{"formula": "monoclinic Ba5Bi2O10", "sg": "Cc", "case": "interstitial hydrogen atom", "xc": "r²SCAN with HSE06 band edges", "remark": "further charges may be stable", "(+/−) charge transition level above the VBM [eV]": 2.09, "(+/−) charge transition level below the CBM [eV]": 0.70}